{"compound": "ZrPt2In", "space_group": "P42/mmc", "method": "PBEsol", "cell volume [Å³]": 288.4, "number of atoms in the cell": 16, "volume per atom [Å³]": 18.03}
{"compound": "RuMg₂La₃O₉", "space_group": "P2₁/c", "method": "r2SCAN", "cell volume [Å³]": 744.0, "number of atoms in the cell": 60, "volume per atom [Å³]": 12.40}
{"compound": "Zn₄Lu₃YP₄O₄", "space_group": "Pm", "method": "MACE-MPA-0+D3(BJ) (machine-learned potential)", "cell volume (16 atoms) [Å³]": 252.0}
{"compound": "CaGe₃Se₄", "space_group": "Pm", "method": "r2SCAN+rVV10", "cell volume (8 atoms) [Å³]": 193.0}
{"compound": "ordered Ge₀.₂₅Si₀.₇₅", "space_group": "R3m", "method": "GFN1-xTB (tight binding)", "cell volume (hexagonal axes) [Å³]": 270.4, "number of atoms in the cell": 12}
{"compound": "B4 MgS", "method": "PBEsol", "cell volume (Z = 2) [Å³]": 90.02}
{"compound": "Al₂ZnNi₅", "space_group": "I4/mmm", "method": "r2SCAN", "cell volume (16 atoms) [Å³]": 181.1, "volume per atom [Å³]": 11.32}
{"compound": "HfZrAl4", "space_group": "F-43m", "method": "HSE06", "cell volume [Å³]": 417.2, "number of formula units Z": 4}
{"compound": "YTaC2", "space_group": "P4/nmm", "method": "r2SCAN", "cell volume (Z = 2) [Å³]": 122.3}
{"compound": "VRb₄S₄", "space_group": "P4₂/nmc", "method": "r2SCAN+rVV10", "cell volume [Å³]": 572.9, "number of atoms in the cell": 18}
{"compound": "β-Ca₃N₂", "method": "MACE-MPA-0+D3(BJ) (machine-learned potential)", "cell volume (hexagonal axes, 30 atoms) [Å³]": 529.4, "volume per atom [Å³]": 17.65}
{"compound": "KSnCl3", "space_group": "Pnma", "method": "r2SCAN+rVV10", "cell volume [Å³]": 594.0, "number of atoms in the cell": 20, "volume per atom [Å³]": 29.70}
{"compound": "V₂GdO₄", "space_group": "Pnma", "method": "HSE06", "cell volume (28 atoms) [Å³]": 308.3}
{"compound": "Sc₂YN₃", "space_group": "Cmcm", "method": "PBE", "cell volume (Z = 4) [Å³]": 354.4}
{"compound": "LaOs2Ga2C", "space_group": "P4/mmm", "method": "PET-MAD-S 1.6 (machine-learned potential)", "cell volume [Å³]": 96.91, "number of formula units Z": 1}
{"compound": "ZnV3O7", "space_group": "Pnma", "method": "r2SCAN+U", "cell volume (44 atoms) [Å³]": 535.9}
{"compound": "Sr3Sn2O7", "space_group": "Cmcm", "method": "r2SCAN", "cell volume (48 atoms) [Å³]": 685.2}
{"compound": "PaCsF₆", "space_group": "R3̄", "method": "r2SCAN", "cell volume (hexagonal axes) [Å³]": 463.7, "number of formula units Z": 3, "volume per atom [Å³]": 19.32}
{"compound": "Sn₂NiSc₃", "space_group": "Pnma", "method": "r2SCAN", "cell volume (Z = 4) [Å³]": 508.3}
{"compound": "GeSi₅", "space_group": "Imm2", "method": "PBE", "cell volume [Å³]": 250.8, "number of atoms in the cell": 12}
{"compound": "Al₂PdEr", "space_group": "Cmcm", "method": "PBE", "cell volume (16 atoms) [Å³]": 301.3}
{"compound": "Ba₂Zn₂SiAl", "space_group": "P6̄m2", "method": "PET-MAD-S 1.6 (machine-learned potential)", "cell volume (6 atoms) [Å³]": 169.4, "volume per atom [Å³]": 28.23}
{"compound": "ICl", "space_group": "P21/c", "method": "vdW-DF2", "cell volume (Z = 8) [Å³]": 605.4}
{"compound": "Sm4NiCo2O10", "space_group": "I4/mmm", "method": "PBE+U", "cell volume [Å³]": 390.0, "number of atoms in the cell": 34}
{"compound": "Cs2PdI2Cl4", "space_group": "I4/mmm", "method": "r2SCAN+rVV10", "cell volume (18 atoms) [Å³]": 576.0}
{"compound": "ScGe₂TaO₈", "space_group": "I4̄m2", "method": "r2SCAN", "cell volume (Z = 2) [Å³]": 268.1}
{"compound": "Ag₂Cs₃I", "space_group": "P4/mmm", "method": "r2SCAN", "cell volume (6 atoms) [Å³]": 275.7}
{"compound": "Pt₂ZnSi₂", "space_group": "C2/m", "method": "r2SCAN", "cell volume [Å³]": 160.5, "number of atoms in the cell": 10}
{"compound": "AlSc₅N₆", "space_group": "P2/m", "method": "r2SCAN", "cell volume (12 atoms) [Å³]": 131.6}
{"compound": "AuScGe", "space_group": "F4̄3m", "method": "PET-OMAD-S (machine-learned potential)", "cell volume (12 atoms) [Å³]": 238.0, "volume per atom [Å³]": 19.83}
{"compound": "ZnSi₂O₅", "space_group": "Cmcm", "method": "MACE-MPA-0+D3(BJ) (machine-learned potential)", "cell volume [Å³]": 311.7, "number of atoms in the cell": 32, "volume per atom [Å³]": 9.740}
{"compound": "NdLiS₂", "space_group": "Pm", "method": "r2SCAN", "cell volume [Å³]": 365.1, "number of formula units Z": 4}